{"compound": "Ga2IrO5", "space_group": "P2/m", "method": "r2SCAN", "volume [Å³/atom]": 11.2}
{"compound": "Hf6AlGaN2", "space_group": "Amm2", "system": "+0.8% uniaxial strain along [001]", "method": "r2SCAN", "volume [Å³/atom]": 16.4}